First-principles data

compound, space group, method, remark, result
rock salt VO, "Fm-3m, no. 225", PBEsol, not the ground state; doubtful, unit cell volume (Z = 4) 70.48 Å³; volume per atom 8.810 Å³
Sn4GeSi3, "P3m1, no. 156", PBEsol, -, cell volume 215.9 Å³; number of formula units Z 1
HgSWO6, "P-421m, no. 113", rev-vdW-DF2, -, conventional cell volume (18 atoms) 250.0 Å³
AgHg2InSe4, "Cm, no. 8", HSEsol, -, unit cell volume 444.0 Å³; number of atoms in the cell 16; volume per atom 27.75 Å³
NaRhTe2, R-3m, LDA, -, volume of the unit cell (hexagonal axes) 292.4 Å³; number of formula units Z 3
ordered Mg0.5Cd0.5S, "P3m1, no. 156", PBE, -, unit cell volume 196.8 Å³; number of atoms in the cell 8; volume per atom 24.60 Å³
Ag11Mg11Fe3AlO3F39, P1, r2SCAN, -, cell volume V (Z = 1) 815.3 Å³; volume per atom 11.99 Å³
CaSbO3, "R3, no. 146", r2SCAN, -, conventional cell volume (hexagonal axes) 418.2 Å³; number of atoms in the cell 30
Cd4SSeTe2, "I-42m, no. 121", r2SCAN, -, unit cell volume 495.4 Å³; number of formula units Z 2
CuHgGaTe3, "Cm, no. 8", r2SCAN+rVV10, -, cell volume 352.3 Å³; number of atoms in the cell 12
Ga2Al3SI9, "P1, no. 1", r2SCAN, -, unit-cell volume 666.3 Å³; number of atoms in the cell 15
TlInF6, "R-3, no. 148", HSE06, doubtful: it relaxed to a cell whose proportions differ from the given one's by over 8%, unit cell volume (hexagonal axes) 401.6 Å³; number of atoms in the cell 24
TiCuAl2, "P4/mmm, no. 123", r2SCAN, -, cell volume 57.80 Å³; number of atoms in the cell 4
RbK4Cl5, "Pmmm, no. 47", r2SCAN+rVV10, -, volume of the conventional unit cell 1734 Å³; number of formula units Z 5; volume per atom 34.69 Å³
livingstonite HgSb4S8, -, r2SCANh, -, unit cell volume (Z = 8) 2690 Å³; volume per atom 25.87 Å³
LaLuO3, R-3c, MACE-MPA-0 (machine-learned potential), -, "volume of the unit cell (hexagonal axes, 30 atoms) 442.6 Å³; volume per atom 14.75 Å³"